First-principles data

When O5 Y2 Zr1 (No. 62) is calculated with harmonic phonons in HSE06 (as a correction to r2SCAN's), the ω_upper/ω_lower of the lowest phonon gap (HSE06, 1 if none) is 1, the HSE06 zero-point energy is 64.0 meV per atom, the vibrational contribution to the entropy at T = 298 K at the HSE06 level is 148.0 J/(mol K) and the isochoric phonon heat capacity at 298 K (harmonic, HSE06 hybrid functional) is 156.0 J/(mol K).

We ran PBEsol+DMFT on Ni2 Pt1 Ti1 (No. 123) (+3% equibiaxial strain in (001)) and found that its γ is 4.176 mJ/(mol K²).

We ran r2SCAN on Ca1 In2 Pd1 (No. 63) and found that its Cv(50 K) is 44.4 J/(mol K), its Cv(100 K) is 78.0 J/(mol K), its Cv(200 K) is 93.2 J/(mol K), its Cv(298 K) is 96.8 J/(mol K), its Cv(600 K) is 99.2 J/(mol K) and its Cv(1000 K) is 99.6 J/(mol K).

When Al2 Pt1 Rh1 (No. 123) is calculated with PBEsol+DMFT, the γ is 2.384 mJ/(mol K²).

When Ni2 Pt1 Ti3 (No. 10) is calculated with r2SCAN, the formation energy relative to the convex hull is 60 meV per atom, the E_coh is 5.41 eV/atom, the density of states at the Fermi energy is 0.81 per eV per atom, the bare Sommerfeld coefficient is 11.46 mJ/(mol K²), the crystallographic density Dx is 8.97 g/cm3 and the formation energy E_f calculated with spin–orbit coupling (SOC) is -0.571 eV/atom.

We ran r2SCAN on Au4 Ru1 Sc5 (No. 123) and found that its formation energy relative to the convex hull is 9 meV per atom, its E_coh is 4.84 eV/atom, its density of states at the Fermi energy is 0.59 per eV per atom, its bare Sommerfeld coefficient is 13.9 mJ/(mol K²), its crystallographic density Dx is 9.88 g/cm3 and its formation energy E_f calculated with spin–orbit coupling (SOC) is -0.854 eV/atom.

When YPdGa3 (Pnma) is calculated with r2SCAN, the formation energy relative to the convex hull is 48 meV per atom, the E_coh is 4.04 eV/atom, the density of states at the Fermi energy is 0.36 per eV per atom, the bare Sommerfeld coefficient is 4.25 mJ/(mol K²) and the crystallographic density Dx is 7.25 g/cm3.

We ran PBEsol+DMFT on Co2 Rh3 Ru1 (No. 156) and found that its γ is 52.698 mJ/(mol K²).

We ran r2SCAN on Ni15 Ti1 Zn4 (No. 123) and found that its formation energy relative to the convex hull is 13 meV per atom, its E_coh is 4.20 eV/atom, its density of states at the Fermi energy is 0.61 per eV per atom, its bare Sommerfeld coefficient is 29.0 mJ/(mol K²) and its crystallographic density Dx is 8.91 g/cm3.

When amorphous silicon oxynitride (N/(N+O) = 0.21) is calculated with r2SCAN+rVV10 (remark: a learned potential made the glass), the vibrational entropy (300 K) is 1.55 k_B per atom and the zero-point energy is 106 meV per atom.

When tin ditelluride (SnTe2) (No. 11) is calculated with r2SCAN+rVV10, the formation energy relative to the convex hull is 48 meV per atom, the E_coh is 2.97 eV/atom, the density of states at the Fermi energy is 0.20 per eV per atom, the bare Sommerfeld coefficient is 1.38 mJ/(mol K²), the crystallographic density Dx is 6.42 g/cm3 and the formation energy E_f calculated with spin–orbit coupling (SOC) is -0.145 eV/atom.

When Zr3CS3 (P21/m) is calculated with r2SCAN, the formation energy relative to the convex hull is 13 meV per atom, the E_coh is 6.44 eV/atom, the density of states at the Fermi energy is 0.22 per eV per atom, the bare Sommerfeld coefficient is 3.64 mJ/(mol K²) and the crystallographic density Dx is 4.94 g/cm3.

We ran r2SCAN on Ag5 F12 Mg3 (No. 189) and found that its phonon entropy at 50 K is 82 J/(mol K), its phonon entropy at 100 K is 208 J/(mol K), its phonon entropy at 200 K is 432 J/(mol K), its phonon entropy at 298 K is 600 J/(mol K), its phonon entropy at 600 K is 926 J/(mol K) and its phonon entropy at 1000 K is 1176 J/(mol K).

When NiInF6 (P-1) is calculated with r2SCAN+U, the phonon entropy at 50 K is 14.4 J/(mol K), the phonon entropy at 100 K is 49.6 J/(mol K), the phonon entropy at 200 K is 124.8 J/(mol K), the phonon entropy at 298 K is 185.6 J/(mol K), the phonon entropy at 600 K is 311.2 J/(mol K) and the phonon entropy at 1000 K is 409.6 J/(mol K).

We ran r2SCAN, quasi-harmonic to first order, at constant pressure, with the electrons' part, if any on Ca3MgAl6O12 (R3m) and found that its r2SCAN isobaric heat capacity at 300 K is 381 J/(mol K).

We ran r2SCAN on Fe2 Si5 V4 (No. 72) and found that its phonon entropy at 50 K is 7 J/(mol K), its phonon entropy at 100 K is 45 J/(mol K), its phonon entropy at 200 K is 147 J/(mol K), its phonon entropy at 298 K is 233 J/(mol K), its phonon entropy at 600 K is 409 J/(mol K) and its phonon entropy at 1000 K is 546 J/(mol K).

We ran r2SCAN on Ga1 Si1 Ta3 (No. 65) and found that its formation energy relative to the convex hull is 22 meV per atom, its E_coh is 6.80 eV/atom, its density of states at the Fermi energy is 0.29 per eV per atom, its bare Sommerfeld coefficient is 3.40 mJ/(mol K²), its crystallographic density Dx is 13.3 g/cm3 and its formation energy E_f calculated with spin–orbit coupling (SOC) is -0.533 eV/atom.

When amorphous Co0.75Ga0.12Zr0.07B0.06 is calculated with r2SCAN (remark: a learned potential made the glass), the vibrational entropy (300 K) is 3.62 k_B per atom and the zero-point energy is 37.9 meV per atom.

We ran r2SCAN on Li3Mn2HfSe6 (C2/m) and found that its formation energy relative to the convex hull is 19 meV per atom, its E_coh is 3.97 eV/atom, its density of states at the Fermi energy is 0.34 per eV per atom, its bare Sommerfeld coefficient is 9.6 mJ/(mol K²), its crystallographic density Dx is 5.44 g/cm3 and its formation energy E_f calculated with spin–orbit coupling (SOC) is -1.242 eV/atom.

We ran r2SCAN on Au1 La1 (No. 62) and found that its Cv(50 K) is 33.2 J/(mol K), its Cv(100 K) is 44.6 J/(mol K), its Cv(200 K) is 48.4 J/(mol K), its Cv(298 K) is 49.2 J/(mol K), its Cv(600 K) is 49.8 J/(mol K) and its Cv(1000 K) is 49.8 J/(mol K).

When Pt3 Pu2 Ru1 Si4 (No. 115) is calculated with r2SCAN, the formation energy relative to the convex hull is 0.0 meV per atom, the E_coh is 5.87 eV/atom, the density of states at the Fermi energy is 0.58 per eV per atom, the bare Sommerfeld coefficient is 13.7 mJ/(mol K²), the crystallographic density Dx is 12.43 g/cm3 and the formation energy E_f calculated with spin–orbit coupling (SOC) is -1.019 eV/atom.

We ran r2SCAN on As5 Sb1 Sc6 (No. 12) and found that its formation energy relative to the convex hull is 20 meV per atom, its E_coh is 4.92 eV/atom, its density of states at the Fermi energy is 0.12 per eV per atom, its bare Sommerfeld coefficient is 3.4 mJ/(mol K²), its crystallographic density Dx is 4.98 g/cm3 and its formation energy E_f calculated with spin–orbit coupling (SOC) is -1.495 eV/atom.

We ran r2SCAN on Au2 Pd1 Pt1 (No. 123) and found that its formation energy relative to the convex hull is 66 meV per atom, its E_coh is 4.17 eV/atom, its density of states at the Fermi energy is 0.66 per eV per atom, its bare Sommerfeld coefficient is 6.24 mJ/(mol K²), its crystallographic density Dx is 17.79 g/cm3 and its formation energy E_f calculated with spin–orbit coupling (SOC) is -0.023 eV/atom.

We ran r2SCAN+rVV10 on Se5 Zr1 (No. 63) and found that its formation energy relative to the convex hull is 37 meV per atom, its E_coh is 4.04 eV/atom, its density of states at the Fermi energy is 0.009 per eV per atom, its bare Sommerfeld coefficient is 0.12 mJ/(mol K²) and its crystallographic density Dx is 5.11 g/cm3.